First-principles data

compound, space group, method, result
HfLu2O5, C2/c, PBEsol, cell volume (Z = 4) 429.5 Å³; volume per atom 13.42 Å³
Na2GaVF8, Cmmm, r²SCAN+U, volume of the unit cell 302.4 Å³; number of atoms in the cell 24; volume per atom 12.60 Å³
AuPt4, R-3m, r²SCAN+D3(BJ)-ATM, volume of the unit cell (hexagonal axes) 234.1 Å³; number of formula units Z 3; volume per atom 15.60 Å³
AlIr2Pt3, Cmmm, HSE06, cell volume V 347.6 Å³; number of formula units Z 4
Hf4CN3, Pmmm, SevenNet-l3i5 (machine-learned potential), unit-cell volume (8 atoms) 95.14 Å³
In2W15V2, P4/mmm, r2SCAN, volume of the unit cell 317.1 Å³; number of atoms in the cell 19
413 MAX phase AlTi4N3, -, GFN1-xTB (tight binding), unit cell volume (Z = 2) 163.9 Å³
MgCd2ZnTe4, Cm, vdW-DF-C09, unit cell volume 527.1 Å³; number of formula units Z 2
ZrP2, P6/mmm, PBEsol, conventional cell volume 47.77 Å³; number of atoms in the cell 3
Co3Ir, P-6m2, PBEsol, unit cell volume (Z = 2) 92.91 Å³
AgTlSe2, P-31m, BEEF-vdW, conventional cell volume 737.3 Å³; number of atoms in the cell 24
columbite-type Nb2MgO6, -, HSE06, cell volume (36 atoms) 406.8 Å³
CuSiF6, P-1, PBEsol, volume of the unit cell (Z = 1) 88.75 Å³
Zn3Be3S4Se2, Cm, PBE, unit cell volume 438.3 Å³; number of formula units Z 2
CeNiGe3, I4mm, LDA, unit cell volume 172.6 Å³; number of formula units Z 2
Ba2YbCu4O8, Cmmm, r2SCAN, conventional cell volume 399.0 Å³; number of atoms in the cell 30
Ti4AlSiC2, P-6m2, PET-OMat-S (machine-learned potential), unit cell volume (8 atoms) 107.8 Å³; volume per atom 13.48 Å³
Bi2NiMn, P-3m1, SevenNet-l3i5 (machine-learned potential), conventional cell volume 86.49 Å³; number of atoms in the cell 4; volume per atom 21.62 Å³
ZrCuRbSeS2, Cmcm, HSE06, volume of the conventional unit cell (24 atoms) 582.0 Å³
ReCsH2Br8, C2/m, r²SCAN+rVV10, unit-cell volume 712.3 Å³; number of atoms in the cell 24
RuFeLiO4, Imma, r²SCAN+U, unit cell volume 297.4 Å³; number of formula units Z 4
gamma-MoC, P-6m2, r2SCAN, cell volume V (2 atoms) 20.65 Å³; volume per atom 10.32 Å³
Ir2CoGdB2, P6/mmm, r2SCAN, unit-cell volume (Z = 3) 225.5 Å³
CSi11, P3m1, PET-MAD-S 1.6 (machine-learned potential), conventional cell volume 221.8 Å³; number of atoms in the cell 12
PdPtAuCu2, Cm, LDA, volume of the unit cell (Z = 2) 135.6 Å³; volume per atom 13.56 Å³
HfN, P63/mmc, PBEsol, cell volume (4 atoms) 45.84 Å³
K7Th6F31, R3, r2SCAN, conventional cell volume (hexagonal axes) 2134 Å³; number of formula units Z 3
L10 PdFe, P4/mmm, EAM (force field), unit cell volume (Z = 1) 26.73 Å³
Ga5NAs4, I-4m2, GFN1-xTB (tight binding), cell volume V (Z = 2) 427.0 Å³; volume per atom 21.35 Å³
GeSiS4, I-4, r2SCAN, volume of the unit cell (12 atoms) 279.2 Å³
WTa2Hf3N6, P-6, PBE, unit cell volume (Z = 1) 142.9 Å³
zinc-blende CdS, F-43m, mBEEF, unit cell volume (Z = 4) 206.5 Å³